Simulation summary

TaNbRhIr [I-4m2] was studied in r2SCAN meta-GGA, where its mean imaginary part of the interband dielectric function from 800 to 2500 nm equals 23.

Within r2SCAN meta-GGA, Tb2AuAl6Si4 [R-3m] is found to have a mean imaginary part of the interband dielectric function from 800 to 2500 nm of 17.

Pd5Au6In [Cmmm] was studied in r2SCAN meta-GGA, where its mean imaginary part of the interband dielectric function from 800 to 2500 nm equals 31.

YMnCoC2 [I-4m2] was studied in r2SCAN meta-GGA, where its mean imaginary part of the interband dielectric function from 800 to 2500 nm equals 34.

Within r2SCAN+rVV10, La4RhSe3 [Cmmm] is found to have a mean imaginary part of the interband dielectric function from 800 to 2500 nm of 13.

CaAu4Al8Si [I4/mmm] was studied in r2SCAN meta-GGA, where its mean imaginary part of the interband dielectric function from 800 to 2500 nm equals 38.

Within r2SCAN meta-GGA, La2Zn3InGa4 [P-4m2] is found to have a mean imaginary part of the interband dielectric function from 800 to 2500 nm of 36.

TaNb12Bi3 [Pmmm] was studied in r2SCAN meta-GGA, where its mean imaginary part of the interband dielectric function from 800 to 2500 nm equals 60.